r2SCAN gives As1 S1 Yb2 (R-3m, #166) a ρ of 8.10 g/cc, an E_coh of 4.45 eV per atom and a DOS at EF of 2.18 per eV per atom.
r2SCAN gives Cu2 Ge2 Th1 (I4/mmm, #139) a modulus of rigidity (G) of 51.7 GPa and a Young's modulus E of 136 GPa.
r2SCAN gives Ni1 P2 Rb2 (Cmcm, #63) a mean atomic volume of 27.4 A^3/atom.
r2SCAN gives RbCu2Br3 (Cmcm) an electronic part of the relative permittivity (εel) of 3.59.
PBEsol predicts that caesium silver antimony chloride double perovskite (Fm-3m, #225) ((111) biaxial strain, ε = +3.6%) has an electron effective mass m* of 0.35 m0.
r2SCAN gives Fe8 Mn3 S16 Si1 (P-4m2, #115) a mean atomic volume of 18.1 A^3/atom.
r2SCAN gives LaY4N5 (C2/m) an E_f of -1.84 eV per atom.
rev-vdW-DF2 gives graphite (carbon) (P6_3/mmc, #194) ((0001) biaxial strain, ε = -0.5%) an out-of-plane strain normal to (0001) of -0.098 %.
HSE06 gives Na2MgSe2 (Pbcn) a computed Eg^dir of 3.20 eV.
PBEsol gives Mo2 Ta1 W1 (Fm-3m, #225) an electronic density of states near the Fermi level (within about 0.2 eV) of 0.456 states/eV per atom, an average band velocity magnitude at EF of 7.389 10⁵ m/s, a polycrystalline shear modulus in the Voigt-Reuss-Hill approximation of 124.0 GPa, a Young's modulus (Voigt–Reuss–Hill average) of 323.6 GPa, an elastic stiffness constant C11 of 486.0 GPa and an elastic stiffness constant C12 of 170.5 GPa.
PET-OMAD-S (machine-learned potential) predicts that Ag1 Al1 (I4_1/amd, #141) (remark: without LO-TO splitting) has a maximum zone-center phonon frequency (no LO-TO splitting) of 289 cm⁻¹.
r2SCAN predicts that SrBeF4 (I41/amd) has a ρ of 3.48 g/cc, an energy above the convex hull of competing phases of 21 meV atom⁻¹ and an E_coh of 5.42 eV per atom.
r2SCAN+rVV10 predicts that Ba2 Br5 K1 (I4/mcm, #140) has a net magnetization of 0.00 μB/atom.
HSE06 predicts that LiTiTe2 (P-3m1) has a computed band-gap energy of 0.20 eV.
r2SCAN predicts that F4 Ni1 Zn1 (P2_1/c, #14) has an E_f of -2.38 eV per atom.
r2SCAN predicts that Fe2 Ge1 Mn2 (I4/mmm, #139) has an E_f of 0.02 eV per atom.
r2SCAN+rVV10 predicts that Br3 Cl6 Y1 (R-3, #148) has an E_f of -1.07 eV per atom.
r2SCAN predicts that Ga1 In1 Ni1 S4 (P3m1, #156) has a net magnetization per magnetic atom after relaxation of the spin directions of 0.00 Bohr magnetons.
HSE06 gives Bi1 O2 Tl1 Xe1 (Cmcm, #63) a computed Eg^dir of 3.32 eV.
optB88-vdW gives Cs1 Rh1 Sb1 (P4/nmm, #129) a ρ of 5.42 g/cc and a DOS at EF of 0.70 per eV per atom.
r2SCAN gives beta-lithium aluminide (ε_[110] = +1%, uniaxial) an EPC constant λ of 0.226 and an average distance an electron travels between collisions at 300 K of 15.50 nm.
PET-OMat-S (machine-learned potential) gives Hf1 N1 Ti1 (Pmn2_1, #31) a lowest optical-branch frequency at the BZ center (negative for an imaginary mode) of 70.33 cm⁻¹.
PBEsol predicts that Ca2Bi (I4/mmm) has a compression modulus of 34 GPa.
r2SCAN predicts that As1 Cs1 Mn1 Sb1 (I4/mmm, #139) has a ρ of 4.94 g/cc and an E_coh of 2.84 eV per atom.